First-principles data

Formula & Symmetry & Theory & Remark & Result \\
\hline
Cr$_2$InB & P6$_3$/mmc, hexagonal & HSE & doubtful & volume of the unit cell 117.8 Å³; number of atoms in the cell 8 \\
Na$_2$TiCrTe$_4$ & P2/m, monoclinic & GGA-PBEsol & - & volume of the unit cell (Z = 1) 206.5 Å³; volume per atom 25.81 Å³ \\
VInO$_2$ & R$\bar{3}$m, rhombohedral & GGA-PBEsol & - & volume of the unit cell (hexagonal axes, Z = 3) 154.8 Å³; volume per atom 12.90 Å³ \\
monoclinic arsenic triselenide & - & HSE06+D3(BJ) & - & volume of the unit cell 475.1 Å³; number of formula units Z 4 \\
Pd & Fm-3m & GGA-PBEsol & - & volume of the unit cell 58.11 Å³; number of atoms in the cell 4 \\
Ta4Hf3NbC4 & P1 & SevenNet-l3i5 (machine-learned potential) & - & volume of the unit cell 179.0 Å³; number of atoms in the cell 12 \\
Ge$_2$Sb$_2$S$_5$ & P$\bar{3}$m1, trigonal & LDA & - & volume of the unit cell 191.0 Å³; number of atoms in the cell 9 \\
Mg2Cu3Si & P63/mmc & r²SCAN & - & volume of the unit cell 167.8 Å³; number of atoms in the cell 12 \\